Na4Ra3P4 (Immm) by r²SCAN+rVV10 → energy above hull 0.0 meV/atom, cohesive energy 2.99 eV/atom, density 4.98 g/cm³, formation energy with spin-orbit coupling -0.829 eV/atom
InPSb (Sb content 62.2%) (F-43m, cubic), statistically disordered mixed crystal by r²SCAN+rVV10 → formation energy -0.2 eV per atom
Ag2Zn3F8 (C2/m), holes by r²SCAN + SOC (remark: The holes are so heavy that they may hop rather than move in bands, which the calculation assumes) → Seebeck coefficient at 600 K (doping 1e+18 per cm³) 830 μV/K, Seebeck coefficient at 600 K (doping 1e+19 per cm³) 631 μV/K, Seebeck coefficient at 600 K (doping 1e+20 per cm³) 433 μV/K, Seebeck coefficient at 600 K (doping 1e+21 per cm³) 233 μV/K
monoclinic Ag₂NpO₁₀P₂ (C2/m, monoclinic) by DFT-r2SCAN → energy above hull 0.0 meV/atom, cohesive energy 4.99 eV/atom, density 5.28 g/cm³, formation energy with spin-orbit coupling -1.982 eV/atom
Al4S4TeSe (Imm2) by HSE06+BSE → binding energy of the lowest direct exciton 0.517 eV, refractive index at 589 nm with excitons 2.458
monoclinic Cu₃Ni₂La₂ (C2/m, monoclinic) by DFT-r2SCAN → nearest neighbours (Ni–Cu) 2.45 Å, nearest neighbours (La–Ni) 2.74 Å
monoclinic WV₉ (P2₁/m, monoclinic) by DFT-HSE06 (remark: doubtful: it includes the strain energy of another functional's geometry) → formation energy 0.0 eV per atom
tetragonal NbNaRb₂O₄ (I-42m, tetragonal) by DFT-HSE06 → electron effective mass 0.61 electron masses
orthorhombic Ca₂Cs₃H₇ (Cmmm, orthorhombic) by r²SCAN+rVV10 → nearest neighbours (Ca–H) 2.24 Å, nearest neighbours (Cs–H) 3.18 Å
rhombohedral Pd₃Cs₂ (R-3m, rhombohedral) by DFT-r2SCAN → density 5.77 g/cm³, energy above competing phases 165 meV/atom, cohesive energy 2.62 eV/atom, states at Fermi level 0.47 per eV per atom
tetragonal GdTl₉Te₆ (I4/m, tetragonal) by DFT-HSE06 → calculated band gap 0.7 eV
YCrB4 (Pbam), temperature: 300 by Boltzmann equation in PBEsol (remark: without scattering by spins) → mean lattice thermal conductivity at 300 K by the Boltzmann equation in PBEsol 57.01 W/(m K), lattice thermal conductivity in its worst direction at 300 K by the Boltzmann equation in PBEsol 53.88 W/(m K), ratio of the best direction's lattice thermal conductivity to the worst's at 300 K by the Boltzmann equation in PBEsol 1.10
SrPt2GaGe (P4/nmm) by DFT-r2SCAN → states at Fermi level with spin-orbit coupling 0.44 per eV per atom
orthorhombic AlGaNb (Cmcm, orthorhombic) by DFT-r2SCAN → field gradient Vzz (Nb) -7.02 ×10²¹ V/m², field gradient's asymmetry (Nb) 0.81, quadrupole coupling size (Nb) 54.3 MHz, highest NQR line (Nb) 8.56 MHz, field gradient Vzz (Ga) 8.00 ×10²¹ V/m², field gradient's asymmetry (Ga) 0.56
trigonal TiLiCsCl₆ (P312, trigonal) by r²SCAN+rVV10 shifted to the HSE06 gap → onset of direct absorption at 1 per μm 3.69 eV, calculated onset above band gap 0.02 eV, onset of direct absorption at 10 per μm 3.77 eV, direct absorption at 589 nm 0.00 per μm, efficiency of an ideal solar cell 0.5 μm thick by direct absorption 0.6 %
orthorhombic Sr₃Sb₂ (Pnma, orthorhombic) by DFT-HSE06 → calculated least direct gap 1.43 eV, calculated band gap with spin-orbit coupling 1.28 eV, calculated least direct gap with spin-orbit coupling 1.36 eV
rhombohedral Cu₅NiPt₂ (R3m, rhombohedral), (11-20) surface, 6.6 Å thick film by EAM (force field) → surface energy 2.2 J/m²
cubic ZnRbCs₂F₆ (Fm-3m, cubic) by DFT-r2SCAN → site moments (Zn) 0.27 μB, site moments (F) 0.12 μB
alpha-Li₃BO₃, substitutional Co on the Li site, Wyckoff position 4e at (0.01, 0.23, 0.48) by DFT-HSE06 → transition level above valence band (-1/-2) 6.88 eV, transition level below conduction band (-1/-2) 0.39 eV
orthorhombic Au₂AgPd₂ (Cmmm, orthorhombic) by DFT-r2SCAN → density 14.49 g/cm³, energy above competing phases -1 meV/atom, cohesive energy 3.68 eV/atom, states at Fermi level 0.29 per eV per atom
hexagonal cadmium selenide (10-10)/hafnium disulfide (0001) heterointerface by r²SCAN+rVV10 with HSE06 band edges → valence offset (film less substrate) 0.66 eV, conduction offset (film less substrate) 0.27 eV
rhombohedral Zn₂SeS (R3m, rhombohedral), substitutional Al on the Zn site, Wyckoff position 3a at (0, 0, 0), chemical potentials most favourable to the defect by r²SCAN with HSE06 band edges → formation energy with Fermi level at valence band top (charge +1) -1.49 eV, formation energy with Fermi level at valence band top (charge 0) 1.10 eV, formation energy with Fermi level at valence band top (charge -1) 4.35 eV
monoclinic BiO₂ (C2/c, monoclinic) by DFT-r2SCAN → strongest Raman line 149 cm-1, strongest Raman line percent of area 24, strongest Raman line efficiency 1600 ×10⁻⁹ per cm per sr, total Raman efficiency 6400 ×10⁻⁹ per cm per sr, mean electronic permittivity 6.29
monoclinic GaZnZr (C2/m, monoclinic), at the lattice parameters of ZrAuGa by DFT-PBEsol → phonon-limited resistivity at 300 K 37 μΩ cm
trigonal BaZnS₂O₈ (P-3, trigonal), for T = 300 K by DFT-r2SCAN → lattice thermal conductivity 1.7 W/(m K), isotopically pure lattice thermal conductivity 1.7 W/(m K), lattice thermal conductivity in 100 nm grains 1.5 W/(m K), lattice thermal diffusivity 0.83 mm²/s, isochoric heat capacity 2.08 MJ/(m³ K), heat capacity weighted anharmonic linewidth percent of frequency 3.8
tetragonal Mn₂BaP₂ (I4/mmm, tetragonal) by DFT-r2SCAN → electron density of states mass 0.57 m_e, effective density of conduction states at 300 K 1.1e+19 per cm³, distance to the next conduction band of its spin 0.18 eV, hole mass 1.1 m_e, hole density of states mass 2.0 m_e, effective density of valence states at 300 K 6.8e+19 per cm³
tetragonal Al₂Ca₃O₆ (I4/mmm, tetragonal) by DFT-r2SCAN → highest vibration at Γ, without the longitudinal shift 780 cm⁻¹, scattering efficiency of the strongest Raman line between 120 and 400 cm⁻¹ 9.5 10⁻⁹ per cm and steradian
tetragonal Pt₅HfP (P4/mmm, tetragonal) by DFT-r2SCAN → absorption of a small sphere in water (400 to 700 nm) 9.3 μm²/μm³, absorption of a small sphere in water (700 to 1350 nm) 3.5 μm²/μm³
monoclinic Mo₃Er₂Si₄ (P2₁/c, monoclinic) by DFT-r2SCAN → electrons per atom (filled shells, Er 5d) 2.4, band centre from the Fermi level (filled shells, Er 5d) -3.08 eV, electrons per atom (filled shells, Mo 4d) 5.4, band centre from the Fermi level (filled shells, Mo 4d) -2.65 eV, electrons per atom (filled shells, Si 3p) 2.8, band centre from the Fermi level (filled shells, Si 3p) -3.65 eV
stannite Cu2CdGeSe4 (I-42m) by r²SCAN + SOC (remark: The undoped crystal's own electrons and holes change the coefficient by 10 μV/K or more up to 10¹⁹ per cm³ at 300 K, up to 10¹⁹ at 600 K and up to 10²⁰ at 900 K, and the second set's often at heavier doping and lower temperature too. Those values, of which some even have their sign reversed, hang on the gap, and on giving electrons and holes the same relaxation time. r2SCAN usually makes a gap too narrow. HSE06 gives these bands a gap of 0.82 eV) → undoped conductivity over relaxation time (300 K) 0.13 ×10¹⁸ per Ω m s, undoped conductivity over relaxation time (600 K) 0.82 ×10¹⁸ per Ω m s, undoped conductivity over relaxation time (900 K) 2.0 ×10¹⁸ per Ω m s
trigonal Ag₂NaTlSe₂ (P-3m1, trigonal) by DFT-HSE06 → calculated smallest direct gap 0.716 eV
monoclinic Cd₃Ag₂Au₄ (C2/m, monoclinic) by DFT-HSE06 → volume 18 Å³ per atom